First-principles data

r2SCAN gives trigonal B7Hf2HgMg2 (P-3m1, #164) a mean surface energy of the equilibrium shape of 1.17 J/m², a share of the equilibrium shape on its main form of face of 66 %, a flatness of the equilibrium shape of 4.17, an elongation of the equilibrium shape of 1 and a formation energy of a 5 nm particle of -0.461 eV per atom.